r²SCAN run on Cd2YCP (P4mm) finished: unit cell volume (Z = 1) = 101.2 Å³, volume per atom = 20.24 Å³
r²SCAN run on tetragonal CaCu4MgO8 (calcium copper magnesium oxide) (#82) finished: unit cell volume (28 atoms) = 286.4 Å³, volume per atom = 10.23 Å³
r²SCAN+rVV10 run on trigonal Si2C2H (#156) finished: unit cell volume = 101.7 Å³, number of atoms in the cell = 10
PBE+D3(BJ) run on hexagonal cadmium(II) telluride (#186) finished: unit cell volume = 138.6 Å³, number of atoms in the cell = 4, volume per atom = 34.64 Å³
r²SCAN run on orthorhombic Cs2KRbMg2Cd2Sb4 (#42) finished: unit cell volume = 1703 Å³, number of formula units Z = 4
MACE-MPA-0 (machine-learned potential) run on monoclinic CoPtNi6Si8 (cobalt platinum nickel silicide) (#6) finished: unit cell volume (16 atoms) = 198.9 Å³
PBEsol+D3(BJ) run on rock-salt ZnS (Fm-3m) finished: unit cell volume (8 atoms) = 122.0 Å³, volume per atom = 15.25 Å³
GGA-PBEsol run on orthorhombic CoPSiO (#26) finished: unit cell volume (8 atoms) = 114.8 Å³
r²SCAN run on orthorhombic calcium dioxide (CaO2) (#71) finished: unit cell volume (6 atoms) = 76.17 Å³
DFT-LDA run on cubic ordered Cs0.25K0.75H (#221) finished: unit cell volume (8 atoms) = 183.0 Å³
r²SCAN+rVV10 run on orthorhombic BaPdF4 (barium palladium fluoride) (#36) finished: unit cell volume = 382.8 Å³, number of formula units Z = 4
DFT-LDA run on Al3B5N8 (Pmm2) finished: unit cell volume (Z = 1) = 160.4 Å³, volume per atom = 10.03 Å³